Simulation summary

Cs<sub>3</sub>La<sub>3</sub>Te<sub>2</sub>S<sub>4</sub> (P1) was studied in vdW-DF (remark: doubtful: it includes the strain energy of another functional's geometry), where its ΔH<sub>mix</sub> relative to CsLaTe<sub>2</sub> (R3m) and CsLaS<sub>2</sub> (R3m) equals 30.99 meV per atom.